PBEsol+DMFT gives TaTi2S2Se4 (Cm) (-1.5% biaxial strain in the (001) plane) an electronic heat capacity coefficient γ of 10.863 mJ/(mol K²).
PBEsol+DMFT gives cubic RhNiCu₂ intermetallic (#225) (lattice fixed to that of RhNiZn₂) an electronic heat capacity coefficient γ of 48.04 mJ/(mol K²).
PBEsol+DMFT gives tetragonal Hf₂CrIr intermetallic (#123) an electronic heat capacity coefficient γ of 11.640 mJ/(mol K²).
PBEsol+DMFT predicts that D0a Ni₃Mo has an electronic heat capacity coefficient γ of 10.232 mJ/(mol K²).